Simulation summary

Ag2AlSbSe4 in P1, No. 1 was studied in r²SCAN+rVV10, where its bulk over shear modulus equals 3.39, its longitudinal sound speed equals 3.13 km/s, its transverse sound speed equals 1.44 km/s, its mean sound speed equals 1.62 km/s, its Debye temperature equals 165 K and its minimum lattice thermal conductivity equals 0.39 W/(m K).
Within r²SCAN+U+rVV10, Mn3PtO8 in R-3m is found to have a bulk over shear modulus of 1.58, a longitudinal sound speed of 4.86 km/s, a transverse sound speed of 2.85 km/s, a mean sound speed of 3.16 km/s, a Debye temperature of 425 K and a minimum lattice thermal conductivity of 1.2 W/(m K).
LuTa7O19 in P-6c2, No. 188 was studied in DFT (r2SCAN), where its bulk over shear modulus equals 3.40, its longitudinal sound speed equals 5.67 km/s, its transverse sound speed equals 2.61 km/s, its mean sound speed equals 2.94 km/s, its Debye temperature equals 379 K and its minimum lattice thermal conductivity equals 1.1 W/(m K).
VNi6Ge in P4/mmm, No. 123 was studied in DFT (r2SCAN) (remark: metallic, and in good metals electrons carry most of the heat), where its bulk over shear modulus equals 2.26, its longitudinal sound speed equals 6.29 km/s, its transverse sound speed equals 3.32 km/s, its mean sound speed equals 3.71 km/s, its Debye temperature equals 498 K and its minimum lattice thermal conductivity equals 1.5 W/(m K).
Within r²SCAN+rVV10, Ba2AuSe in Pmmn, No. 59 (remark: metallic, and in good metals electrons carry most of the heat) is found to have a bulk over shear modulus of 2.16, a longitudinal sound speed of 2.96 km/s, a transverse sound speed of 1.59 km/s, a mean sound speed of 1.77 km/s, a Debye temperature of 160 K and a minimum lattice thermal conductivity of 0.31 W/(m K).
Within DFT (r2SCAN), Ca3Al2 in C2/c, No. 15 (remark: metallic, and in good metals electrons carry most of the heat) is found to have a bulk over shear modulus of 1.80, a longitudinal sound speed of 5.46 km/s, a transverse sound speed of 3.08 km/s, a mean sound speed of 3.43 km/s, a Debye temperature of 332 K and a minimum lattice thermal conductivity of 0.68 W/(m K).
In2Te3 in Cc, No. 9 was studied in r²SCAN+rVV10, where its bulk over shear modulus equals 1.79, its longitudinal sound speed equals 2.74 km/s, its transverse sound speed equals 1.55 km/s, its mean sound speed equals 1.72 km/s, its Debye temperature equals 155 K and its minimum lattice thermal conductivity equals 0.30 W/(m K). Experimentally, In2Te3 (F-43m) has a longitudinal speed of sound of 2.56 km/s. Experimentally, In2Te3 (α, F-43m) has a Debye temperature of 159 K (polycrystal, from elastic constants, sound velocities).
Ca2NiSn2 in Pmmn, No. 59 was studied in DFT (r2SCAN) (remark: metallic, and in good metals electrons carry most of the heat), where its bulk over shear modulus equals 1.89, its longitudinal sound speed equals 4.35 km/s, its transverse sound speed equals 2.42 km/s, its mean sound speed equals 2.70 km/s, its Debye temperature equals 276 K and its minimum lattice thermal conductivity equals 0.60 W/(m K).
Within DFT (r2SCAN), Y2AgZn3Al4 in P-4m2, No. 115 (remark: metallic, and in good metals electrons carry most of the heat) is found to have a bulk over shear modulus of 1.89, a longitudinal sound speed of 5.30 km/s, a transverse sound speed of 2.95 km/s, a mean sound speed of 3.28 km/s, a Debye temperature of 369 K and a minimum lattice thermal conductivity of 0.89 W/(m K).
Within DFT (r2SCAN), Ti2V2Co in I4/mmm, No. 139 (remark: metallic, and in good metals electrons carry most of the heat) is found to have a bulk over shear modulus of 2.49, a longitudinal sound speed of 6.29 km/s, a transverse sound speed of 3.22 km/s, a mean sound speed of 3.60 km/s, a Debye temperature of 446 K and a minimum lattice thermal conductivity of 1.2 W/(m K).
Li3Ni2OsO6 in C2/m, No. 12 was studied in r²SCAN+U, where its bulk over shear modulus equals 1.86, its longitudinal sound speed equals 5.76 km/s, its transverse sound speed equals 3.22 km/s, its mean sound speed equals 3.59 km/s, its Debye temperature equals 511 K and its minimum lattice thermal conductivity equals 1.6 W/(m K).
Within r²SCAN+rVV10, RuBrF3 in Cmmm is found to have a bulk over shear modulus of 1.52, a longitudinal sound speed of 2.96 km/s, a transverse sound speed of 1.75 km/s, a mean sound speed of 1.94 km/s, a Debye temperature of 227 K and a minimum lattice thermal conductivity of 0.55 W/(m K).